Simulation summary

At the DFT-r2SCAN level, In₃ScY₄ (R-3m) shows a field gradient Vzz (Sc) of -1.69 ×10²¹ V/m², a field gradient's asymmetry (Sc) of 0.72, a quadrupole coupling size (Sc) of 8.98 MHz and a highest NQR line (Sc) of 1.82 MHz.
At the GW (G0W0 from PBE) level, LaYAl2O6 (R32) shows a calculated smallest direct gap of 6.942 eV.
According to DFT-r2SCAN, the 119Sn Mössbauer spectrum of SnCoMgLa₂ (P4/mmm) has an isomer shift against CaSnO3 or SnO2 (Sn) of 1.99 mm/s, a quadrupole splitting (Sn) of 0.76 mm/s, a field gradient Vzz (Sn) of -9.23 ×10²¹ V/m² and a field gradient's asymmetry (Sn) of 0.00.
At the DFT-r2SCAN level, In₂Ca₃Si₃O₁₂ (Ia-3d) shows a mean on site force constant (Ca) of 131 N/m, a mean on site force constant (In) of 303 N/m, a mean on site force constant (Si) of 679 N/m and a mean on site force constant (O) of 273 N/m.
At the DFT-r2SCAN level, In₈RuLa₂ (P4/mmm) shows a permittivity at 633 nm (ε1) of -8.4 and a permittivity at 633 nm (ε2) of 23.
At the DFT-r2SCAN level, sulvanite copper niobium selenide (P-43m) shows a lattice thermal conductivity along a at 300 K by the Boltzmann equation in r2SCAN of 5.63 W/(m K), a lattice thermal conductivity along b at 300 K by the Boltzmann equation in r2SCAN of 5.63 W/(m K), a lattice thermal conductivity along c at 300 K by the Boltzmann equation in r2SCAN of 5.63 W/(m K), a free path beyond which half of the heat is carried at 300 K by the Boltzmann equation in r2SCAN of 91.5 nm, a mean lattice thermal conductivity with one isotope of each element at 300 K by the Boltzmann equation in r2SCAN of 5.72 W/(m K) and a share of the heat-carrying phonons' scattering that is by four-phonon collisions at 300 K by the Boltzmann equation in r2SCAN of 11.3 %.
At the r2SCAN+rVV10 level, Bi₂IrMg₆ (Immm) shows a unscreened plasma energy of free electrons of 3.13 eV, a least unscreened plasma energy over polarisations of 2.79 eV, a lowest plasmon of 12.57 eV, a sunlight absorbed by an opaque piece of 54 %, a daylight through a 10 nm film of 35 % and a width of hyperbolic range of 0.00 eV.
According to r2SCAN+rVV10, AsTe₂ (P2₁) has a mean electron effective mass of 0.32 m_e.
At the r2SCAN shifted to the HSE06 gap level, Zn₃TeO₆ (zinc orthotellurate) (R3) shows a refractive index at long wavelengths of 1.97, an electronic permittivity of 3.89, a refractive index at 589 nm of 2.01, a birefringence at long wavelengths of 0.026, a birefringence at 589 nm of 0.025 and a Abbe number of 32.
According to r2SCANh, stibnite Sb2S3 (Pnma) has a calculated least direct gap of 2.11 eV. Experimentally, it has a smallest direct gap of 1.72 eV (single crystal, optical absorption).
At the DFT-r2SCAN level, Zn₃Pt₄ScSr₂ (P-4m2) shows a colour CIELAB (L*) of 78, a colour CIELAB (a*) of -1, a colour CIELAB (b*) of 9 and a colour CIELAB (C*) of 10.
According to DFT-r2SCAN, TiCuS₂ (R3m) has a width of hyperbolic range of 0.00 eV and a mean interband ε2 from 800 to 2500 nm of 5.6.
According to DFT-r2SCAN, quaternary Heusler GaCoFeMn (F-43m) has a states at the Fermi level of 0.44 per eV per atom.
According to DFT-r2SCAN, Sr₃SbBO₃ (P6₃/mmc) has a bulk modulus of 57 GPa.
At the DFT-r2SCAN level, Hf3Re2Zn (P4/mmm) shows a resistivity times mean free path along worst axis of 17.4 ×10⁻¹⁶ Ω m².
According to DFT-PBEsol, WMnPbO₆ (P312) (remark: doubtful: two programs disagree under PBEsol) has a lowest optical phonon at the zone centre (negative if imaginary) of 46.80 cm⁻¹.
At the r2SCAN+SOC level, IrV₁₁(001) (Immm) (thickness t = 12.5 Å) (remark: doubtful: it includes the strain energy of another functional's geometry) shows a surface energy of 2.9 J/m2.
According to r2SCAN+rVV10, PtBa₄ (Cmce) has a calculated layer band gap of 0.00 eV.
At the r2SCAN+SOC level, NbTa₆(10-11) (R-3) (thickness t = 8.2 Å) shows a calculated band gap of 0.0 eV.
At the r2SCAN+rVV10 with HSE06 band edges level, the 2D heterostructure CdPSe₃/BiClTe shows an electron barrier from the lower sheet into the upper of 0.572 eV.
At the r2SCAN+U level, BaFeSi4O10 (P4/ncc) (remark: has imaginary modes) shows a most imaginary phonon frequency of -21 cm-1 and a highest phonon frequency of 1283 cm-1.
According to r2SCAN + SOC, mobile electrons in V₅Tl₃O₁₄ (P31m) has a highest power factor over relaxation time (300 K) of 18 ×10¹⁰ W/(m K² s), a highest power factor over relaxation time (600 K) of 25 ×10¹⁰ W/(m K² s) and a highest power factor over relaxation time (900 K) of 23 ×10¹⁰ W/(m K² s).
At the the learned potential PET-OMATPES, at its own relaxed structure and not DFT's level, Zn₂CuCoMgAs₃ (P1) shows a volume in a learned potential, at its own relaxed structure of 16.82 Å³ per atom, a formation energy in a learned potential, at its own relaxed structures of -0.220 eV per atom and an energy above rivals in a learned potential, at its own relaxed structures of 120 meV per atom.
At the DFT-r2SCAN level, hexagonal tungsten disilicide shows an elastic constant (C11) of 466 GPa, an elastic constant (C12) of 82.7 GPa, an elastic constant (C13) of 150 GPa, an elastic constant (C33) of 449 GPa and an elastic constant (C44) of 156 GPa.
At the r2SCAN+rVV10 level, Tl₂TeI₆ (P2₁/c) shows a rms displacement at 298 K (I, a) of 0.192 Å, a rms displacement at 298 K (I, b) of 0.190 Å and a rms displacement at 298 K (I, c) of 0.183 Å.
At the DFT-r2SCAN level, PtSc₃Si₃ (C2/m) shows a permittivity at 633 nm (ε1) of 4.7 and a permittivity at 633 nm (ε2) of 16.
At the r2SCAN with HSE06 band edges level, ZrMo2 on AlGaN2(000-1) (remark: this method failed its lab check) shows an electron barrier of 0.91 eV and a hole barrier of 3.28 eV.
At the r2SCAN+U level, MnFe5(PO4)6 (P1) shows a magnetisation of 0.027 T.
According to DFT-r2SCAN, CaGaSn2 (I4/mmm) has an interband ε2 (0.5 eV) of 72, an interband ε2 (0.75 eV) of 32, an interband ε2 (1 eV) of 26, an interband ε2 (1.25 eV) of 29, an interband ε2 (1.5 eV) of 35 and an interband ε2 (2 eV) of 39.
According to DFT-r2SCAN, GaPd₃Sc₂ (P-3m1) has a colour CIELAB (L*) of 69, a colour CIELAB (a*) of 14, a colour CIELAB (b*) of 12 and a colour CIELAB (C*) of 19.
According to DFT-HSE06, TiPtNi₃Si₃ (Cmm2) has a calculated band gap of 0.0 eV.
According to DFT-r2SCAN, neutral Inᵢ in Bi₂InSr (P4/mmm) (32-atom supercell, elemental reference states) has a formation energy of 0.4 eV.